{"formula": "RbCdAlF6", "sg": "Imma, no. 74", "xc": "r²SCAN", "unit cell volume (36 atoms) [Å³]": 535.3, "volume per atom [Å³]": 14.87}
{"formula": "Fe5Co3", "sg": "I4/mmm, no. 139", "xc": "EAM (force field)", "unit cell volume (Z = 2) [Å³]": 183.3, "volume per atom [Å³]": 11.45}
{"formula": "BiSAt", "sg": "P21/m", "xc": "r2SCAN+D3(BJ)", "unit cell volume (Z = 2) [Å³]": 218.6, "volume per atom [Å³]": 36.44}
{"formula": "HfGeTe", "sg": "P4/nmm, no. 129", "xc": "r2SCAN+rVV10", "unit cell volume (6 atoms) [Å³]": 126.9, "volume per atom [Å³]": 21.15}